Calculated properties

crystal, space group, method, result
Y2Sc3In3N8, C2/m, r2SCAN, lattice parameter a 10.37 Å; unit cell dimension b 4.682 Å; c-axis lattice parameter 9.384 Å
Ca5Te3O14, Cmce, r2SCAN, mean atomic volume 12.9 Å3/atom